r2SCAN+rVV10 predicts that C12H8Cl2O9Pb2S2 (P-1, no. 2) has a mean electron effective mass of 4.70 m_e.
DFT-r2SCAN predicts that BaTiF6 (R-3m, no. 166) has a mean electron effective mass of 11.00 m_e.
r2SCAN+rVV10 predicts that C26H32N2O2 (P1, no. 1) has a mean electron effective mass of 4.80 m_e.
DFT-r2SCAN gives alpha-Mg3As2 a mean electron effective mass of 0.33 m_e.
DFT-r2SCAN gives SrS3O10 (P21/c, no. 14) a mean electron effective mass of 0.96 m_e.
DFT-r2SCAN predicts that double perovskite CaHe2ZrF6 (remark: doubtful) has a mean electron effective mass of 3.14 m_e.
DFT-r2SCAN predicts that Ga2Te5 (I4/m, no. 87) (+1.12% shear deformation between [001] and [100]) (remark: doubtful) has a mean electron effective mass of 0.21 m_e.
PBEsol+D3(BJ) gives AlSiO3 (P-31m, no. 162) a mean electron effective mass of 1.07 m_e.
DFT-PBEsol gives Cs2LiRhF6 (P-3m1, no. 164) (ε_[11-20] = -2%, uniaxial) (remark: doubtful) a mean electron effective mass of 6.96 m_e.
HSE06 with spin-orbit coupling where it matters, over all directions gives TlTbCl4 (C2/c, no. 15) (remark: without spin-orbit coupling) a mean electron effective mass of 2.21 m_e.
r2SCAN+rVV10 predicts that AgClO4·H2O (Pbca, no. 61) has a mean electron effective mass of 0.55 m_e.
DFT-r2SCAN gives CsBiSiO4 (P21/m, no. 11) a mean electron effective mass of 1.00 m_e.
DFT-PBEsol predicts that Ca2OS (R-3m, no. 166) has a mean electron effective mass of 0.46 m_e.
r2SCAN+rVV10 predicts that C10H14N2O4Se (P21) has a mean electron effective mass of 4.30 m_e.
DFT-r2SCAN gives ReTeS (F-43m) a mean electron effective mass of 0.40 m_e.
DFT-r2SCAN gives orthorhombic BeSiN2 (biaxial ε∥ = +1.5%, (001) plane) a mean electron effective mass of 0.48 m_e.